## InAl₂N₃ [Cmc2₁]
r²SCAN results
shear modulus: 104 GPa
E-modulus: 262 GPa

## Cs2NaVCl6 [Fm-3m]
r²SCAN+U+rVV10 results
shear modulus: 16.3 GPa
E-modulus: 40.8 GPa
Poisson's ratio (μ): 0.25
density ρ: 3.40 g cm⁻³
bulk modulus: 27.2 GPa
universal elastic anisotropy index: 0.04

## SrZrNSF [P4/nmm]
r²SCAN results
shear modulus: 35 GPa
E-modulus: 92 GPa

## Ag₂AuIn [I4/mmm]
r²SCAN results
shear modulus: 22.5 GPa
E-modulus: 63.0 GPa
Poisson's ratio (μ): 0.40
density ρ: 11.9 g cm⁻³
bulk modulus: 101 GPa
universal elastic anisotropy index: 3.3

## AgBiPdS₃ [P2₁2₁2₁]
r²SCAN results
shear modulus: 13.7 GPa
E-modulus: 36.5 GPa
Poisson's ratio (μ): 0.33
density ρ: 6.52 g cm⁻³
bulk modulus: 29.8 GPa
universal elastic anisotropy index: 2.1

## Lu3PtAu2Sn3 [Imm2]
GGA-PBEsol results
shear modulus: 44 GPa
E-modulus: 114 GPa

## Nb4Mo [I4/m]
r²SCAN results
shear modulus: 34.8 GPa
E-modulus: 98.3 GPa
Poisson's ratio (μ): 0.41
density ρ: 8.89 g cm⁻³
bulk modulus: 190 GPa
universal elastic anisotropy index: 1.8

## Bi₂(SO₄)₃ [C2/c]
r²SCAN results
shear modulus: 28 GPa
E-modulus: 69 GPa

## FeNi₁₂Sn₃ [P4/mmm]
r²SCAN results
shear modulus: 90.5 GPa
E-modulus: 234 GPa
Poisson's ratio (μ): 0.30
density ρ: 9.54 g cm⁻³
bulk modulus: 191 GPa
universal elastic anisotropy index: 0.41

## Sr₄Ga₃Ge [Amm2]
r²SCAN results
shear modulus: 25 GPa
E-modulus: 60 GPa

## CaAu2Sn3 [C2/m]
r²SCAN results
shear modulus: 18.7 GPa
E-modulus: 50.9 GPa
Poisson's ratio (μ): 0.36
density ρ: 8.95 g cm⁻³
bulk modulus: 59.5 GPa
universal elastic anisotropy index: 0.64

## Ag5Al6 [Cm]
r²SCAN results
shear modulus: 30.1 GPa
E-modulus: 82.0 GPa
Poisson's ratio (μ): 0.36
density ρ: 6.44 g cm⁻³
bulk modulus: 99.6 GPa
universal elastic anisotropy index: 0.41

## GaVO₃ [Pnma]
r²SCAN+U results
shear modulus: 92.9 GPa
E-modulus: 241 GPa
Poisson's ratio (μ): 0.30
density ρ: 5.63 g cm⁻³
bulk modulus: 194 GPa
universal elastic anisotropy index: 0.43

## BaPd₄Si₄ [I4/m]
r²SCAN results
shear modulus: 41.2 GPa
E-modulus: 110 GPa
Poisson's ratio (μ): 0.34
density ρ: 6.81 g cm⁻³
bulk modulus: 115 GPa
universal elastic anisotropy index: 1.6

## Ti3MnC2 [P63/mmc]
r²SCAN results
shear modulus: 101 GPa
E-modulus: 238 GPa

## BaB₂Se₆ [Cmce]
r²SCAN+rVV10 results
shear modulus: 13 GPa
E-modulus: 34 GPa

## AlTi₂V₂N₃ [P6₃/mmc]
r²SCAN results
shear modulus: 153 GPa
E-modulus: 370 GPa

## SnTaS₂ [P6₃/mmc]
r²SCAN results
shear modulus: 34 GPa
E-modulus: 89 GPa

## SrP3 [C2/m]
r²SCAN+rVV10 results
shear modulus: 32 GPa
E-modulus: 80 GPa

## Hf₃Co₈Cu [R3m]
r²SCAN results
shear modulus: 45 GPa

## Bi₄Ta₂O₁₁ [P-1]
r²SCAN results
shear modulus: 48.3 GPa
E-modulus: 122 GPa
Poisson's ratio (μ): 0.27
density ρ: 9.22 g cm⁻³
bulk modulus: 78.6 GPa
universal elastic anisotropy index: 1.4
lab value: Bi4Ta2O11 (phase not stated): density 9.306 g/cm³ (from XRD lattice parameters)

## Zr4SnC2As [P-6m2]
r²SCAN results
shear modulus: 96.3 GPa
E-modulus: 238 GPa
Poisson's ratio (μ): 0.24
density ρ: 6.99 g cm⁻³
bulk modulus: 149 GPa
universal elastic anisotropy index: 0.06

## BaBi2W4O16 [C2/c]
r²SCAN+rVV10 results
shear modulus: 29 GPa
E-modulus: 73 GPa

## CuAu3Te4 [C2/m]
r²SCAN+rVV10 results
shear modulus: 6 GPa
E-modulus: 17 GPa